Formula; Space group; Method; Remark; Result
tetragonal LuTaO4 (lutetium orthotantalate); I4_1/amd; DFT (r2SCAN); -; unit cell volume (Z = 4) 339.8 Å³
Ba2RhCuSb2; P-6m2; r2SCAN+rVV10; -; "conventional cell volume 172.8 Å³; number of atoms in the cell 6"
orthorhombic hafnium iridium germanide (HfIrGe); Pnma; DFT (r2SCAN); -; "volume of the conventional unit cell 197.2 Å³; number of atoms in the cell 12"
RuCu3; Cmmm; DFT (PBEsol); -; "cell volume V 96.49 Å³; number of atoms in the cell 8; volume per atom 12.06 Å³"
Ag2CuAsO4; P1; r2SCAN+rVV10; -; "volume of the unit cell 105.4 Å³; number of atoms in the cell 8"
rhombohedral indium aluminum antimonide (InAlSb2); R3m; LAK; -; "unit cell volume (hexagonal axes) 408.0 Å³; number of formula units Z 3"
monoclinic SnZnSiO5; C2/c; DFT (PBEsol); -; "unit cell volume 399.7 Å³; number of atoms in the cell 32"
monoclinic gold barium bismuth antimonide (Au8Ba2Bi3Sb); Pm; DFT (PBEsol); -; unit cell volume (Z = 1) 341.7 Å³
rhombohedral BiP (bismuth monophosphide); R3m; PET-OMAD-S (machine-learned potential); -; "unit cell volume (hexagonal axes) 149.4 Å³; number of atoms in the cell 6"
tetragonal silver manganese aluminum oxide (AgMn2AlO4); I-42m; hybrid DFT (HSE06); not the ground state; unit cell volume (Z = 2) 208.4 Å³
tetragonal Zn-In-Al compound ZnInAl; P4/nmm; DFT (PBEsol); -; "unit cell volume 113.1 Å³; number of atoms in the cell 6"
rhombohedral calcium silver iodide (CaAgI3); R-3m; r2SCAN+rVV10; -; "unit cell volume (hexagonal axes) 1107 Å³; number of formula units Z 6"